At the r²SCAN+rVV10 level, Fm-3m NiSi2(110) grown on F-43m AlP(110) shows a shortest distance across the interface of 2.31 Å and an interface dipole potential step ΔV of 0.246 eV.
According to r²SCAN+rVV10, Hg6As2ICl2 (P-1) has an I quadrupolar coupling constant CQ (absolute value) of 419 MHz, a highest-frequency I NQR line of 111 MHz, a Vzz(Cl) of 13.3 ×10²¹ V/m², a ηQ(Cl) of 0.25, a Cl quadrupolar coupling constant CQ (absolute value) of 26.3 MHz and a highest-frequency Cl NQR line of 13.3 MHz.
According to DFT (r2SCAN), melt-quenched amorphous 46.7SiO2·33.5MgO·10.2La2O3·9.6Al2O3 (remark: a learned potential made the glass) has a ΔEf of -3.118 eV atom⁻¹.
At the DFT (r2SCAN) level, LaMgAuZn2 (#44) shows a width of the photon-energy range with hyperbolic dispersion of 0.00 eV and an average interband ε₂ between 800 and 2500 nm of 38.
At the r²SCAN+rVV10 level, Mg2InBi2 (#127) shows a L* value of 87, a color coordinate a* of -2, a CIELAB b* (+ yellow, − blue) of 0.00 and a chroma in the CIE L*a*b* colour space of 2.
According to DFT (r2SCAN), Mg8PtIn2 (#71) has a L* value of 89, a color coordinate a* of -1, a CIELAB b* (+ yellow, − blue) of -1 and a chroma in the CIE L*a*b* colour space of 1.
At the DFT (r2SCAN) level, a Zn2AlO2N(3 1 0) slab (#36) (outermost layer ZnO, subsurface ZnAlON) shows a shift of the outer O atoms toward the vacuum, relative to the slab midplane of 0.08 Å and a shift of the outer Zn atoms toward the vacuum, relative to the slab midplane of -0.23 Å.
According to r²SCAN with HSE06 band edges, an O self-interstitial in Mg4ZnO5 (#12) (in the growth limit that most favours this defect) has a midgap formation energy of 3.58 eV.